{"compound": "trigonal RbPbGaF6", "space_group": "P312, No. 149", "method": "r2SCAN shifted to the HSE06 gap + spin-orbit coupling", "n_o(589 nm)": 1.54, "refractive index along the c axis at 589 nm": 1.50}
{"compound": "tetragonal CaLa2S2F4", "space_group": "I4/mmm, No. 139", "method": "r2SCAN shifted to the HSE06 gap", "n_o(589 nm)": 2.23, "refractive index along the c axis at 589 nm": 2.06}